With MACE-MPA-0 (machine-learned potential), we obtain for monoclinic Nb₄Pt in C2/m a softest optical mode frequency at q = 0 (negative if unstable) of 84.42 cm⁻¹.
With DFT-r2SCAN, we obtain for orthorhombic N₄NiTi₆ in Cmcm a nickel electric field gradient (V_zz) of 5.04 ×10²¹ V/m², an EFG asymmetry (Ni) of 0.93, an unsigned quadrupole coupling constant (QCC) of Ni of 19.8 MHz and a highest Ni NQR frequency of 11.2 MHz.
Calculations on monoclinic AuBO₂ in Cc with DFT-HSE06 yield a calculated band-gap energy of 2.32 eV.
With DFT-r2SCAN, we obtain for tetragonal AsGaPd₆ in P4/mmm an interband ε_2 averaged over 800–2500 nm of 46.
With r2SCAN+rVV10, we obtain for orthorhombic BaBi₂EuMg in Cmc2₁ a calculated band-gap energy of 0.00 eV.
Calculations on tetragonal CoDySi₃ in I4mm (on the lattice of DyIrSi3) with PBEsol+SOC yield a net spin moment of 0.91 Bohr magnetons per atom.
With DFT-r2SCAN, we obtain for tetragonal Al₄CuGa₂La in P4/mmm a 450 nm reflectance of 56 %, a 550 nm reflectance of 53 %, a 633 nm reflectance of 55 % and a 650 nm reflectance of 56 %.
With r2SCAN+rVV10, we obtain for Zr4SiTe5 in C2/m a volume of 27.1 Å³/atom.
Calculations on tetragonal Al₄Co₂CuRu in I4/mmm (+1.5% biaxial strain in the (001) plane) with DFT-PBEsol yield a calculated band-gap energy of 0.00 eV.
With r2SCAN+SOC, we obtain for hexagonal AsLaPd in P6₃/mmc (remark: The undoped crystal's own electrons and holes change the coefficient by 10 μV/K or more up to 10²⁰ per cm³ at 300 K, up to 10²⁰ at 600 K and up to 10²⁰ at 900 K, and the second set's often at heavier doping and lower temperature too. Those values, of which some even have their sign reversed, hang on the overlap, and on giving electrons and holes the same relaxation time. r2SCAN can close a real gap. HSE06 gives these bands no gap) a σ/τ (undoped, 300 K) of 25 ×10¹⁸ per Ω m s, a σ/τ (undoped, 600 K) of 29 ×10¹⁸ per Ω m s and a σ/τ (undoped, 900 K) of 37 ×10¹⁸ per Ω m s.
With DFT-PBEsol, we obtain for Sc3MgO in Pm-3m (on the lattice of Sc3ZnO) an electron-phonon coupling strength λ of 0.175 and a mean free path of electrons at 300 K of 10.35 nm.
Calculations on orthorhombic B₂NiW₂ in Immm with DFT-r2SCAN yield an interband ε_2 at 3 eV of 15 and an interband ε_2 at 5 eV of 13.
Calculations on a-C₄₆Si₃₅B₁₁N₈ (ρ = 2.866 g/cm³) with r2SCAN+rVV10 (remark: a learned potential made the glass) yield a harmonic specific heat at 500 K of 1.07 J g⁻¹ K⁻¹ and a harmonic specific heat at 600 K of 1.16 J g⁻¹ K⁻¹.
With DFT-r2SCAN, we obtain for tetragonal FeIrV₂ in P4₂/mmc a formation energy of -0.38 eV/atom.
With r2SCAN+SOC, we obtain for AgIn3Sb2Te2 in P-4m2 (remark: The undoped crystal's own electrons and holes change the coefficient by 10 μV/K or more up to 10¹⁹ per cm³ at 300 K, up to 10¹⁹ at 600 K and up to 10²⁰ at 900 K, and the second set's often at heavier doping and lower temperature too. Those values, of which some even have their sign reversed, hang on the gap, and on giving electrons and holes the same relaxation time. r2SCAN usually makes a gap too narrow. HSE06 gives these bands a gap of 0.27 eV) an intrinsic carrier concentration at 300 K of 4.4e+17 cm⁻³, an intrinsic carrier concentration at 600 K of 2.2e+18 cm⁻³ and an intrinsic carrier concentration at 900 K of 6.8e+18 cm⁻³.
Calculations on trigonal SiTe₃Y in P-31m (at 300 K) with r2SCAN+rVV10 yield a median v_g (heat carriers, lowest-κ direction) of 1.1 km s⁻¹ and a median phonon lifetime (heat-carrying modes, minimum-κ direction) of 56 ps.
Calculations on epsilon-OTi (-2.4% biaxial strain in the (10-10) plane, other dimensions held) with DFT-HSE06 yield a softest optical mode frequency at q = 0 (negative if unstable) of 271.8 cm⁻¹.
Calculations on orthorhombic Cl₄Fe in Cmmm with DFT-HSE06 yield a largest magnitude of the magnetisation integrated over one Fe-centred atomic sphere of 3.87 Bohr magnetons and a largest magnitude of the magnetisation integrated over one Cl-centred atomic sphere of 0.12 Bohr magnetons.
Calculations on YCo2B6 in Immm with DFT-r2SCAN yield an elastic constant C11 of 462 GPa, an elastic constant C12 of 161 GPa, an elastic constant C13 of 84.0 GPa, an elastic constant C22 of 342 GPa, an elastic constant C23 of 183 GPa and an elastic constant C33 of 513 GPa.
With DFT-r2SCAN, we obtain for orthorhombic CuS₃SrTb in Cmcm a volume of 21.9 Å³/atom.
Calculations on the 121Sb Mössbauer spectrum of tetragonal PtRh₂Sb in P4/mmm with DFT-r2SCAN yield a Sb isomer shift relative to InSb of 1.51 mm/s, a signed quadrupole coupling constant (QCC) of Sb of 2.83 mm/s, an antimony electric field gradient (V_zz) of -6.44 ×10²¹ V/m² and an EFG asymmetry (Sb) of 0.00.
With DFT-r2SCAN, we obtain for orthorhombic MoO₂Cl₂·H₂O in Pmn2₁ a n (E ∥ a) of 1.963, a refractive index for light polarized along the b axis of 1.991 and a refractive index for light polarized along the c axis of 1.699.
With DFT-r2SCAN, we obtain for monoclinic Ag₂O₇P₂ in C2/c (at 300 K) a median mean free path (MFP) of heat-conducting phonons of 18 nm, a thermal-conductivity-weighted median phonon group velocity of 2.2 km s⁻¹ and a median phonon lifetime (heat-carrying modes) of 8.5 ps.
Calculations on rhombohedral B₃GaN₃P in R3m with GFN1-xTB (tight binding) yield a bulk modulus K of 205 GPa.
Calculations on Mn2P4O13 in C2/c with r2SCAN+U+rVV10 yield an energy above hull (E_hull) of 9 meV atom⁻¹ and a crystal density of 3.01 g cm⁻³.
With DFT-r2SCAN, we obtain for tetragonal Ni₃Ti₄V in P4/mmm an average Bader charge of Ti of 1.16 e, an average Bader charge of V of -0.57 e and an average Bader charge of Ni of -1.35 e.
Calculations on orthorhombic CoHf₃Mn₂ in Pmmm with DFT-r2SCAN yield a shear elastic modulus of 71.2 GPa, a tensile modulus of 181 GPa, a ν of 0.27, a crystal density of 12 g cm⁻³, a hydrostatic bulk modulus of 131 GPa and a universal elastic anisotropy (A_U) of 0.07.
Calculations on TiFe4Au in F-43m with DFT-PBEsol (remark: doubtful) yield an a-axis length of 6.671 Å.
Calculations on alpha-H₂LiN with DFT-r2SCAN yield an average second-order on-site IFC of Li atoms of 74 N/m, an average second-order on-site IFC of N atoms of 528 N/m and an average second-order on-site IFC of H atoms of 253 N/m.
With M11, we obtain for monoclinic Ga2S3 in Cc (-0.5% uniaxial strain along [010]) a calculated E_g (direct) of 7.836 eV. Experimentally, unstrained Ga2S3 (Cc) has a band gap of 2.8 eV.
With DFT-PBEsol, we obtain for tetragonal Al₂PdPt in P4/mmm a product of resistivity and electron mean free path in the ab plane of 8.279 10⁻¹⁶ Ω m², a ρλ along the c-axis of 8.386 10⁻¹⁶ Ω m² and a Poisson's ratio (Hill) of 0.390.
Calculations on tetragonal GeLa₂Rh₄Si₃ in P-4m2 with DFT-r2SCAN yield a L* of 72, a CIE a* of 7, a b* of 2 and a C* of 7.